[the study of adsorption in HSE06 (starting from r2SCAN's structures)] hexagonal intermetallic WRh₃ (space group P6₃/mmc, #194), (0001) slab: DFT-HSE06 adsorption energy of atomic hydrogen = -0.929 eV
[the study of adsorption in HSE06 (starting from r2SCAN+rVV10's structures)] Tl3TaSe4 (space group I-43m), (110) surface: DFT-HSE06 adsorption energy of atomic hydrogen = 1.61 eV